crystal, space group, theory, volume-specific absorption cross-section σ_abs/V of a small sphere in H₂O (400–700 nm) [μm²/μm³], volume-specific absorption cross-section σ_abs/V of a small sphere in H₂O (700–1350 nm) [μm²/μm³]
hexagonal Ti₅BBi₃, No. 193, r2SCAN, 13, 4.9